First-principles data

Calculations on Ca2MnB6O12 (R-3) with PBE+U yield a cell volume V (hexagonal axes, 63 atoms) of 689.8 Å³.
With PBEsol, we obtain for AlB$_3$N$_2$Sb$_2$ (Cm) a cell volume V of 206.7 Å³ and a number of formula units Z of 2.
Calculations on BaCa$_2$PAs (P4mm) with PET-OMAD-S+D3(BJ) (machine-learned potential) yield a cell volume V of 168.6 Å³, a number of formula units Z of 1 and a volume per atom of 33.72 Å³.
With PET-OMAD-S+D3(BJ) (machine-learned potential), we obtain for AlOI (aluminum oxyiodide) (Pmmn) a cell volume V of 108.3 Å³, a number of atoms in the cell of 6 and a volume per atom of 18.05 Å³.
Calculations on CoFe$_3$N$_4$ (Pc) with PBEsol yield a cell volume V of 146.0 Å³ and a number of formula units Z of 2.
Calculations on C14 MgIr$_2$ with PBEsol yield a cell volume V of 192.2 Å³ and a number of formula units Z of 4.
With HSE06, we obtain for beta-ditantalum hydride a cell volume V (Z = 2) of 77.31 Å³.
Calculations on Zn$_5$Ga (P$\bar{6}$m2) with r²SCAN yield a cell volume V (Z = 1) of 90.06 Å³.